Simulation summary

We ran r2SCAN on GaPOSe3 [P1] (remark: signs depend on the cell's orientation) and found that its piezoelectric strain coefficient (d31) is 4.5 pC/N, its piezoelectric strain coefficient (d32) is -1.4 pC/N, its piezoelectric strain coefficient (d33) is -3.5 pC/N, its piezoelectric strain coefficient (d34) is -2.3 pC/N, its piezoelectric strain coefficient (d35) is 3.6 pC/N and its piezoelectric strain coefficient (d36) is 9.1 pC/N.
When MnFeV$_4$O$_{12}$ [C2] is calculated with r2SCAN+U and HSE06 (remark: signs depend on the cell's orientation), the piezoelectric strain coefficient (d34) is -4.0 pC/N and the piezoelectric strain coefficient (d36) is 6.9 pC/N.
We ran r2SCAN on Ho$_3$CuGeS$_7$ [P6$_3$] (remark: signs depend on the cell's orientation) and found that its piezoelectric strain coefficient (d14) is -1.9 pC/N, its piezoelectric strain coefficient (d15) is -6.8 pC/N, its piezoelectric strain coefficient (d31) is -21.6 pC/N and its piezoelectric strain coefficient (d33) is 63.2 pC/N.
We ran r2SCAN and HSE06 on NiAlCr$_4$S$_8$ [F$\bar{4}$3m] (remark: signs depend on the cell's orientation) and found that its piezoelectric strain coefficient (d14) is 1.1 pC/N.
We ran r2SCAN+rVV10 and r2SCAN on ordered Hg$_{0.25}$Cd$_{0.75}$Se [Pmn2$_1$] (remark: signs depend on the cell's orientation) and found that its piezoelectric strain coefficient (d15) is 14.4 pC/N, its piezoelectric strain coefficient (d24) is 14.2 pC/N, its piezoelectric strain coefficient (d31) is 4.5 pC/N, its piezoelectric strain coefficient (d32) is 4.7 pC/N and its piezoelectric strain coefficient (d33) is -8.3 pC/N.
We ran r2SCAN+U and HSE06 on LaCuFeO$_4$(O$_2$) [P1] (remark: signs depend on the cell's orientation) and found that its piezoelectric strain coefficient (d31) is 2.4 pC/N, its piezoelectric strain coefficient (d32) is -4.2 pC/N, its piezoelectric strain coefficient (d33) is -3.7 pC/N, its piezoelectric strain coefficient (d34) is 8.4 pC/N, its piezoelectric strain coefficient (d35) is -11.8 pC/N and its piezoelectric strain coefficient (d36) is -6.0 pC/N.
We ran r2SCAN and HSE06 on Y$_3$ReO$_7$ [C222$_1$] (remark: signs depend on the cell's orientation) and found that its piezoelectric strain coefficient (d14) is -0.4 pC/N, its piezoelectric strain coefficient (d25) is 0.5 pC/N and its piezoelectric strain coefficient (d36) is 0.9 pC/N.
When SnSbBS$_4$ [P2$_1$] is calculated with r2SCAN+rVV10 and r2SCAN (remark: signs depend on the cell's orientation), the piezoelectric strain coefficient (d34) is -5.6 pC/N and the piezoelectric strain coefficient (d36) is 0.6 pC/N.
When CdBeSe2 [Cm] is calculated with r2SCAN (remark: signs depend on the cell's orientation), the piezoelectric strain coefficient (d11) is 1.8 pC/N, the piezoelectric strain coefficient (d12) is 0.1 pC/N, the piezoelectric strain coefficient (d13) is -1.2 pC/N, the piezoelectric strain coefficient (d15) is 0.7 pC/N, the piezoelectric strain coefficient (d24) is -1.2 pC/N and the piezoelectric strain coefficient (d26) is 1.5 pC/N.
We ran r2SCAN on SrB5O7F3 [Cmc21] (remark: signs depend on the cell's orientation) and found that its piezoelectric strain coefficient (d15) is 0.7 pC/N, its piezoelectric strain coefficient (d24) is 1.9 pC/N, its piezoelectric strain coefficient (d31) is -0.6 pC/N, its piezoelectric strain coefficient (d32) is 2.0 pC/N and its piezoelectric strain coefficient (d33) is 5.6 pC/N.
We ran r2SCAN on GaPSeS$_3$ [P1] (remark: signs depend on the cell's orientation) and found that its piezoelectric strain coefficient (d31) is -2.1 pC/N, its piezoelectric strain coefficient (d32) is 1.5 pC/N, its piezoelectric strain coefficient (d33) is 1.3 pC/N, its piezoelectric strain coefficient (d34) is 1.7 pC/N, its piezoelectric strain coefficient (d35) is 1.0 pC/N and its piezoelectric strain coefficient (d36) is -7.2 pC/N.